Calculated properties

MnAu8Ga2 [P-1] / r²SCAN / energy above hull: 32 meV/atom / cohesive energy: 3.44 eV/atom / states at Fermi level: 0.26 per eV per atom / unenhanced Sommerfeld coefficient: 6.8 mJ/(mol K²) / density: 15.22 g/cm³ / formation energy with spin-orbit coupling: -0.149 eV/atom
tetragonal RbFeCoAs$_2$ [I$\bar{4}$m2, tetragonal] / r²SCAN / energy above hull: 27 meV/atom / cohesive energy: 3.54 eV/atom / states at Fermi level: 0.18 per eV per atom / unenhanced Sommerfeld coefficient: 2.10 mJ/(mol K²) / density: 5.27 g/cm³